First-principles data

1. LaRu₂Si₂ [I4/mmm]: DFT-r2SCAN volume of the unit cell 178.5 Å³, number of formula units Z 2
2. ZrSnPtSe₆ [Cm]: vdW-DF-C09 cell volume V (Z = 2) 431.8 Å³
3. SrCeSi₄ [I4̄m2]: DFT-r2SCAN unit cell volume (Z = 2) 261.6 Å³
4. CaLaBiO [P4/nmm]: r2SCAN+rVV10 conventional cell volume (8 atoms) 203.4 Å³
5. Pt₃PdGe₄ [Pm]: DFT-HSE06 unit cell volume 129.6 Å³, number of atoms in the cell 8
6. Y₂BiTaO₇ [Imma]: MACE-MPA-0 (machine-learned potential) unit-cell volume 626.6 Å³, number of atoms in the cell 44
7. Pb₂Se₁₁ [P2₁2₁2]: r2SCAN+rVV10 cell volume (26 atoms) 729.8 Å³, volume per atom 28.07 Å³
8. Ta4Cu3 [P6/mmm]: mBEEF unit cell volume 103.0 Å³, number of formula units Z 1
9. NaNpSe₂ [R3̄m]: r2SCAN+rVV10 unit-cell volume (hexagonal axes) 319.9 Å³, number of formula units Z 3
10. Ca₄Cu₆AlInSn₈ [I4̄2m]: PET-OMat-S (machine-learned potential) volume of the unit cell 902.2 Å³, number of formula units Z 2, volume per atom 22.56 Å³
11. Sc2Hf3N4 [P-3m1]: DFT-r2SCAN volume of the conventional unit cell 114.9 Å³, number of atoms in the cell 9
12. Sc₄AuAg₂In [R3̄m]: BEEF-vdW cell volume (hexagonal axes) 505.3 Å³, number of atoms in the cell 24, volume per atom 21.05 Å³
13. ordered Si₀.₅Ge₀.₅ [P3m1]: GFN1-xTB (tight binding) cell volume 185.2 Å³, number of atoms in the cell 8
14. zinc hydride [Cmce]: rev-vdW-DF2 unit cell volume (12 atoms) 116.4 Å³
15. Rb₃LuBr₄Cl₂ [P1̄]: MS1 unit cell volume (Z = 1) 390.0 Å³
16. YPd₇ [Fm3̄m]: SG4 cell volume V (32 atoms) 497.3 Å³
17. ReSeS [P-6m2]: PBE+D3(BJ) cell volume (12 atoms) 214.6 Å³
18. N3H [Cc]: r2SCAN+rVV10 cell volume 730.9 Å³, number of atoms in the cell 64
19. Sb₂TeSe₂ [C2/m]: r2SCAN+rVV10 volume of the conventional unit cell 597.2 Å³, number of atoms in the cell 20
20. CuInSSe [Cc]: MACE-MPA-0+D3(BJ) (machine-learned potential) unit cell volume 362.8 Å³, number of formula units Z 4, volume per atom 22.67 Å³
21. B1 cadmium telluride: DFT-r2SCAN volume of the conventional unit cell 225.8 Å³, number of formula units Z 4
22. K₂TlInO₄ [P2/m]: DFT-PBEsol unit cell volume 119.8 Å³, number of atoms in the cell 8
23. tetragonal chromium monoboride: DFT-r2SCAN unit cell volume (16 atoms) 131.8 Å³
24. AcAu₃Ge [I4mm]: DFT-r2SCAN cell volume (10 atoms) 226.4 Å³
25. Al₃BP₄ [Cm]: DFT-PBEsol cell volume 289.1 Å³, number of formula units Z 2, volume per atom 18.07 Å³
26. Mo3TiV2C6 [P3m1]: optPBE-vdW unit cell volume (12 atoms) 120.2 Å³, volume per atom 10.02 Å³
27. ruthenium metal [Im3̄m]: revPBE unit cell volume 28.75 Å³, number of atoms in the cell 2
28. SrZn₂SiAs [I4mm]: DFT-PBEsol unit cell volume 196.4 Å³, number of formula units Z 2, volume per atom 19.64 Å³
29. NbWAl₆ [P4/mmm]: DFT (LDA) cell volume V (8 atoms) 119.8 Å³, volume per atom 14.97 Å³
30. TlGdAgTe₄ [P4/nmm]: r2SCAN+rVV10 cell volume V (Z = 2) 412.6 Å³
31. Ca₃Cr₂O₇ [I4/mmm]: DFT-r2SCAN (remark: not the ground state) volume of the conventional unit cell 268.2 Å³, number of atoms in the cell 24
32. BiSb5 [Cc]: r2SCAN+rVV10 cell volume 759.1 Å³, number of formula units Z 4